{"formula": "Al2Te3", "sg": "#9", "xc": "r2SCAN+rVV10", "CBM effective mass [m0]": 0.41}
{"formula": "La3O3(PO4)", "sg": "#12", "xc": "DFT-r2SCAN", "CBM effective mass [m0]": 1.00}